orthorhombic LaRhBi [Pnma] by DFT (r2SCAN) → conventional cell volume 296.6 Å³, number of formula units Z 4, volume per atom 24.72 Å³
NaNCO [R3m] by WC → conventional cell volume (hexagonal axes) 172.9 Å³, number of atoms in the cell 12
perovskite CaTiO$_{3}$ [Pnma] by DFT (r2SCAN) → conventional cell volume (20 atoms) 222.8 Å³
Sm2Hf2O7 [Fd-3m] by PET-OMat-S+D3(BJ) (machine-learned potential) → conventional cell volume (88 atoms) 1182 Å³